With r2SCAN, we obtain for monoclinic Mg12Au2Ga5 (C2/m) a mean Bader charge on magnesium atoms of 1.40 e, a mean Bader charge on gold atoms of -3.50 e and a mean Bader charge on gallium atoms of -1.95 e.
Calculations on monoclinic PbBiMnO4 (P2_1/c) with r2SCAN+U yield a density of 7.86 g/cm³.